DFT results

Calculations on CsNa2MnO4 (I-42m, no. 121) with HSE06 yield a theoretical bandgap energy of 3.66 eV.
With evGW0@r²SCAN, we obtain for BaSb2O6 (C2/m, no. 12) a theoretical bandgap energy of 4.44 eV.